First-principles data

Task: estimate the hybrid DFT (HSE06) result for Sr$_6$N$_2$BiAs (Fm$\bar{3}$m) (on the lattice of Sr6N2BiSb).
Answer: computed electronic band gap 1.13 eV

Task: estimate the hybrid DFT (HSE06) result for MoCu6Zn (P4/mmm) (remark: without LO-TO splitting).
Answer: highest Γ-point phonon frequency 235 cm⁻¹

Q: What does r²SCAN with HSE06 band edges give for a Ge substitutional on P in LaSi$_2$P$_6$ (Cmc2$_1$) (site 4a at 0 0.08 0.72, in the growth that favours it most)?
A: The E$_f$(q = 0, E$_F$ = E$_{VBM}$) is 0.81 eV and the E$_f$(q = -1, E$_F$ = E$_{VBM}$) is 0.94 eV.

Task: estimate the hybrid DFT (HSE06) result for MoZr$_2$Ba$_3$O$_9$ (C2/m).
Answer: high-frequency relative permittivity 4.77, index of refraction (n) 2.18, birefringence 0.022, optical reflectivity at photon energies below E$_g$ 0.138 and electronic contribution to the polarizability 28.8 Å³ per formula unit